1. K2LiCuTe2 (No. 187): hybrid DFT (HSE06) calculated min. direct gap 1.91 eV
2. SnPtS2Se2 (No. 6), two-dimensional crystal, 2-layer slab: PBE+D3(BJ) cleavage energy E_cl 0.5 J/m2
3. Ba3Ni2O4(PO4)2 (No. 12): r2SCAN+U mean atomic volume 14 Å³/atom
4. BaCd2Pb2 (I4/mmm): DFT (r2SCAN) density 8.18 g/cm³, decomposition energy ΔE_d (compound minus competing phases) -11 meV atom⁻¹, atomization energy per atom 2.39 eV per atom, electronic DOS g(E_F) 0.42 per eV per atom
5. PbBeGeO4 (No. 8): DFT (r2SCAN) clamped-ion dielectric permittivity ε(∞) 3.75, frequency of the lowest-lying optic mode at the zone centre 60 cm-1, maximum phonon frequency ω_max at Γ (with NAC) 902 cm-1, mean polar phonon frequency 78 cm-1
6. Ca2Rh2CuSi3 (No. 38): DFT (r2SCAN) formation energy from the elements -0.8 eV per atom
7. Bi2ZnTiO6 (No. 99): r2SCAN with spin-orbit coupling valence-band-edge spin splitting calculated with r²SCAN 0.000 meV, Rashba spin-orbit coupling strength at the top of the valence band in r2SCAN 0.04 eV Å, CBM spin splitting (r2SCAN) 20 meV, α_R (CBM, r2SCAN) 0.41 eV Å, fraction of the CBM spin texture along a single axis (r2SCAN) 50 %
8. YCCl (No. 14): r2SCAN+rVV10 density 3.78 g/cm³, decomposition energy ΔE_d (compound minus competing phases) 56 meV atom⁻¹, atomization energy per atom 5.96 eV per atom, electronic DOS g(E_F) 0.21 per eV per atom
9. Bi2ScAlO6 (R3): hybrid DFT (HSE06) calculated band gap 4.3 eV
10. ZrSnO4 (No. 141): DFT-PBEsol lowest optical phonon frequency at Γ (imaginary shown as negative) 44.13 cm-1
11. ScThS3 (No. 63): r2SCAN+rVV10 magnetic moment per atom 0.0 μ_B/atom
12. double perovskite Ba2CdWO6 (No. 225): DFT (LDA) calculated E_g (direct) 3.249 eV
13. Hf5Sn2Te2S10 (No. 12), without spin polarization: r2SCAN+rVV10 density 5.70 g/cm³, atomization energy per atom 5.42 eV per atom
14. TlCu2Se2 (No. 139): PET-OMAD-S (machine-learned potential) lowest optical phonon frequency at Γ (imaginary shown as negative) 37.95 cm-1
15. TiVB4 (No. 191): PET-OMAD, quasi-harmonic to first order (on a structure that the potential relaxed and DFT didn't) direction-averaged linear CTE at 300 K (MLIP) 7.0 ppm/K, average linear CTE (300–1000 K, MLIP) 9.5 ppm/K, Grüneisen parameter γ at 300 K (MLIP) 1.57, a-axis CTE at 300 K (MLIP) 5.6 ppm/K, coefficient of thermal expansion in the b direction at 300 K calculated with a machine learning interatomic potential 5.6 ppm/K, axial thermal expansivity (1/c)(dc/dT) at 300 K from an ML potential 9.6 ppm/K
16. TaTiC2 (P-6m2): DFT (r2SCAN) basal-plane ρλ 21.56 10⁻¹⁶ Ω m², c-axis resistivity scaling figure of merit (ρ_0λ) 7.485 10⁻¹⁶ Ω m²
17. WTe2O7 (No. 31): r2SCAN, of the electrons alone, at long wavelengths refractive index anisotropy (Δn) 0.093, refractive index 2.058
18. NaHoO2 (No. 166): PBEsol, quasi-harmonic to first order α_L (directional mean, 300 K, PBEsol) 15.7 ppm/K, average Grüneisen parameter at 300 K (PBEsol) 1.50, PBEsol linear CTE along a at 300 K 10.6 ppm/K, PBEsol thermal expansion coefficient of lattice parameter b at T = 300 K 10.6 ppm/K, PBEsol linear thermal expansion coefficient along the c axis at 300 K 25.9 ppm/K
19. NiCu3 (P-6m2): revPBE DOS within ~0.2 eV of E_F 0.508 states/eV per atom, Fermi velocity averaged over the Fermi surface 5.468 10⁵ m/s
20. CsCl-type ScRu, +0.5% isotropic strain within the (001) plane: DFT-PBEsol calculated band gap 0.0 eV
21. PdNi2 (No. 164): DFT-PBE formation energy from the elements 0.1 eV per atom
22. CdCo2O4 spinel: r2SCAN+U mean atomic volume 10 Å³/atom
23. BiCr2Te4 (No. 10): DFT (r2SCAN) calculated band gap 0.0 eV
24. Ga2Al2PAs3 (No. 160), (11-20) surface, t_film = 9.8 Å: DFT (LDA) surface energy 0.9 J/m2